Computed values

- HfW<sub>4</sub>C<sub>5</sub> (R3m), compare: mixture: LDA volume in LDA 10.47 Å³ per atom, formation energy in LDA -0.319 eV per atom